Simulation summary

DFT-r2SCAN gives half-Heusler HfIrBi a solar energy absorption of an opaque layer of 58 %, a luminous transmittance of a 10 nm thick film of 30 % and a ⟨ε2^inter⟩ (800–2500 nm) of 5.1. DFT-r2SCAN gives ramsdellite TiO₂ in Pnma (-1.2% biaxial strain in the (100) plane) (remark: without LO-TO splitting) a highest phonon wavenumber at q = 0 (without LO–TO splitting) of 874 cm^-1. As measured, unstrained TiO2 (rutile, P42/mnm) has a highest zone-centre phonon of 826 cm⁻¹ (B2g, highest Raman-active mode).